Simulation summary

Task: estimate the PBEsol+DMFT result for CGe2Mn2Zr2 (I4/mmm).
Answer: electronic specific heat coefficient 55.377 mJ/(mol K²)

Q: What does r2SCAN meta-GGA give for amorphous Co59B30Zr11 (remark: a learned potential made the glass)?
A: The vibrational entropy at 300 K is 2.80 k_B per atom and the zero-point vibrational energy (ZPVE) is 55.1 meV per atom.